DFT-r2SCAN predicts that Gd2MnCo2 (No. 71) (remark: not the ground state) has a unit cell volume (10 atoms) of 188.5 Å³.